We ran r²SCAN on Cu3Au12Al (P4/mmm) and found that its mean Bader charge on copper atoms is 0.41 e, its mean Bader charge on gold atoms is -0.25 e and its mean Bader charge on aluminum atoms is 1.71 e.

We ran r²SCAN on Co₂SrAsN (Cmcm) and found that its mean Bader charge on strontium atoms is 1.41 e, its mean Bader charge on cobalt atoms is 0.39 e, its mean Bader charge on arsenic atoms is -0.81 e and its mean Bader charge on nitrogen atoms is -1.39 e.

When holes in the valence band of Se (C222₁) is calculated with HSE06 with spin–orbit coupling, the thermopower S with 1e+18 carriers/cm³ at 300 K is 534 μV/K, the thermopower S with 1e+19 carriers/cm³ at 300 K is 342 μV/K, the thermopower S with 1e+20 carriers/cm³ at 300 K is 190 μV/K and the thermopower S with 1e+21 carriers/cm³ at 300 K is 95 μV/K.

We ran r²SCAN on SnPt₃ (P6₃/mmc) and found that its ⟨ε2^inter⟩ (800–2500 nm) is 30.